formula  symmetry  theory  result
BeHPO4·6H2O  P1  r²SCAN+rVV10  unit-cell volume (Z = 1) 195.0 Å³
FeMnNi3Pd3  P-4m2  DFT (PBEsol)  conventional cell volume (8 atoms) 100.1 Å³